[r2SCAN] Co₂MgGe₂ in I4/mmm, no. 139, (114) surface plane, no spin: vacuum work function = 4.1 eV
[r2SCAN+rVV10] Dy(IO₃)₃·2H₂O in P-1, no. 2: stiffness matrix element C44 = 19.0 GPa, stiffness matrix element C55 = 16.3 GPa, stiffness matrix element C66 = 23.9 GPa, stiffness matrix element C14 = 2.6 GPa, stiffness matrix element C15 = -2.4 GPa, stiffness matrix element C16 = 4.8 GPa
[r2SCAN] Cr₂ScLiO₈ in I-4m2, no. 119: Sc quadrupolar coupling magnitude = 14.3 MHz, highest-frequency Sc NQR line = 3.06 MHz
[r2SCAN+rVV10] C6H18N2O6S2Zn in C2/c: mean N Bader volume = 13.7 Å^3, mean H Bader volume = 5.6 Å^3, mean Zn Bader volume = 10.9 Å^3, mean C Bader volume = 8.2 Å^3, mean O Bader volume = 16.5 Å^3, mean S Bader volume = 12.7 Å^3
[r2SCAN+rVV10] Pmc2₁ AlGaN₂(100) [wurtzite (11-20)] with a Fm-3m K₂Se(110) overlayer: work of separation per unit area = 0.703 J/m^2, minimum distance across the interface d_min = 2.47 Å, dipole potential step across the interface = -1.38 eV
[r2SCAN] CuAgBa₂S₄ in P4/mmm, no. 123 (remark: without LO-TO splitting): highest-frequency Γ mode without LO–TO splitting = 287 1/cm
[PBEsol] RaLi₂SiSe₄ in I-42m, no. 121: frequency of the lowest Γ-point optical mode (negative values denote imaginary frequencies) = 54.08 1/cm, mean electronic dielectric constant ε_∞ = 5.468, long-wavelength refractive index n_∞ averaged over polarisation directions = 2.338, linear birefringence (e-ray index minus o-ray index) = 0.008
[r2SCAN+rVV10] 1T-GeTe2 in P-3m1: shear modulus G = 9 GPa, Young's modulus E = 25 GPa
[r2SCANh] SnIn₂O₅ in Cmcm, no. 63: E_f = -1.8 eV per atom
[r2SCAN + SOC] ordered Hf₀.₂₅Zr₀.₇₅S₂ in R-3m, no. 166, holes (remark: The undoped crystal's own electrons and holes change the coefficient by 10 μV/K or more up to 10¹⁸ per cm³ at 900 K, and the second set's often at heavier doping and lower temperature too. Those values hang on the gap, and on giving electrons and holes the same relaxation time. r2SCAN usually makes a gap too narrow. HSE06 gives these bands a gap of 1.60 eV): largest ratio of power factor to scattering time at room temperature = 14 ×10¹⁰ W/(m K² s), largest ratio of power factor to scattering time at 600 K = 35 ×10¹⁰ W/(m K² s), largest ratio of power factor to scattering time at 900 K = 61 ×10¹⁰ W/(m K² s)
[HSE06] PaMg₂Na₃Te₆ in C2/m, no. 12: calculated lowest direct bandgap = 2.14 eV, calculated E_g^SOC = 1.83 eV, calculated direct band gap with SOC = 1.87 eV
[r2SCAN+rVV10] HfLi₂Cs₂Te₄ in C222, no. 21: energy above the ground-state hull = 0.0 meV per atom, E_coh per atom = 3.61 eV per atom, calculated density = 4.82 g/cm³, ΔE_f with SOC = -1.221 eV per atom
[GW (G₀W₀@PBEsol)] CaIn₂F₄ in I4/mmm, no. 139: calculated direct gap E_g,dir = 3.329 eV, median energy of optical transitions = 4.622 eV
[r2SCAN+rVV10 with HSE06 band edges] P6₃mc BeO(10-10)/P4/nmm PbBrF(001) junction: band offset VBM(film) − VBM(substrate) = -0.834 eV, band offset CBM(film) − CBM(substrate) = 5.50 eV
[HSE06] RuAgF₆ in F-43m, no. 216: calculated bandgap energy = 3.0 eV
[r2SCAN] K2MgSnS4 in I-42m: E_f = -1.2 eV per atom